First-principles data

## Ti2Rh (I4/mmm), T = 600 K
DFT (r2SCAN) results
remark: metallic, and in good metals electrons carry most of the heat; by r2SCAN, their part is 75 W/(m K) at 300 K; the lattice part leaves out scattering by electrons, so may be too high
lattice heat conductivity: 14 W m-1 K-1
lattice thermal conductivity without isotope scattering: 15 W m-1 K-1
polycrystalline lattice thermal conductivity (100 nm grain size): 11 W m-1 K-1
lattice thermal diffusivity αL: 5.2 mm²/s
ρc_v: 2.66 MJ/(m³ K)
mode-heat-capacity-weighted average anharmonic linewidth as a percentage of frequency: 0.66

## Tl2LaBiSe4 (P2/m)
r2SCAN+rVV10 results
energy above the hull (EAH): 8 meV atom⁻¹
atomisation energy per atom: 3.85 eV/atom
theoretical density: 7.27 g/cm³
spin-orbit-corrected formation energy per atom: -0.995 eV/atom

## Bi5Al2O12 (C2/m)
DFT (r2SCAN) results
remark: the magnetic order is undecided
net spin moment: 0.1 Bohr magnetons per atom

## Zr3ON (R-3)
DFT (r2SCAN) results
remark: without LO-TO splitting
top zone-centre optical mode: 517 cm⁻¹

## ZrSSe/W0.75Mo0.25Se2 heterobilayer
HSE06 with r2SCAN's spin-orbit shift results
calculated energy gap of the bottom layer: 1.741 eV
calculated energy gap of the top layer: 1.376 eV

## La2Al2GeS8 (Cmc21)
DFT (r2SCAN) results
elastic constant C44: 18.6 GPa
elastic constant C55: 23.3 GPa
elastic constant C66: 34.6 GPa

## Sr2Rh3CuAs4 (P-4m2)
DFT (r2SCAN) results
C_abs/V of a small sphere in water (400–700 nm): 31 μm²/μm³
C_abs/V of a small sphere in water (700–1350 nm): 6.7 μm²/μm³

## Mg3Mn2O7 (Cmc21)
r2SCAN+U results
elastic shear modulus: 111 GPa
Young's modulus E: 278 GPa